Calculated properties

PbBeF4 in Pnma
functional: hybrid DFT (HSE06)
theoretical Eg^dir: 6.82 eV

MgCuGe in F-43m
functional: DFT (r2SCAN)
smallest principal plasma frequency ħω_p: 7.10 eV
solar absorptivity of a planar surface: 30 %
negative of the ratio of the real to the imaginary part of the permittivity at 800 nm: 3.99
R at 800 nm: 89 %
T_vis (daylight, 10 nm thick film): 82 %
reflectance difference between polarizations at 800 nm: 0 points

PuPtZn in Imma
functional: DFT-PBE
mass density: 14.80 g/cc
ΔE vs. competing phases: 91 meV per atom
atomization energy per atom: 3.93 eV/atom
electronic DOS g(EF): 2.70 per eV per atom

GaP with 25% GaAs, doped with 10^17.25 cm⁻³ Be, grown at 600 °C with anion share 0.7 and 10^−1 bar of hydrogen, annealed at 475 °C
functional: VASP (PBEsol with hybrid band edges)
decimal logarithm of the hole number density per cubic centimetre: 17.22
log10 of the solubility limit in cm⁻³: 18.42
μ − μ_sat: -0.401 eV

ordered TiSi0.625Ge0.375 in Pm
functional: MACE-MPA-0 (machine-learned potential)
Voigt–Reuss–Hill shear modulus: 41.37 GPa
Young's modulus E in the Hill approximation: 111.1 GPa
Poisson's ratio (Voigt–Reuss–Hill average): 0.342
polycrystalline longitudinal sound velocity: 5.835 km/s
vt (polycrystal): 2.857 km/s
elastic Debye temperature θD: 385.9 K

AcThSi4 in P6/mmm
functional: r2SCAN+rVV10
mass density: 7.26 g/cc
atomization energy per atom: 5.52 eV/atom
electronic DOS g(EF): 0.555 per eV per atom

BaIrBiF in P4/nmm
functional: DFT (r2SCAN)
V/N: 23.3 Å3/atom

CsRb2PtGe4 in Pmmn
functional: r2SCAN+rVV10, from the Fermi surface
average plasma frequency ωp: 2.89 eV

A15 Mo3Ge
functional: DFT-PBEsol
Voigt–Reuss–Hill shear modulus: 130.3 GPa
Young's modulus E in the Hill approximation: 334.7 GPa
single-crystal elastic constant C11: 471.5 GPa
single-crystal elastic constant C12: 152.5 GPa
single-crystal elastic constant C44: 113.8 GPa
Poisson's ratio (Voigt–Reuss–Hill average): 0.284

Ni(OH)2 in P-3m1
functional: r2SCAN+U+rVV10
net magnetic moment μ: 0.00 μB/atom

Ba2LaAsO6 in Fm-3m
functional: DFT (r2SCAN)
net magnetic moment μ: 0.00 μB/atom

NaCl-type VH(211) slab
functional: DFT (r2SCAN)
vacuum work function: 3.90 eV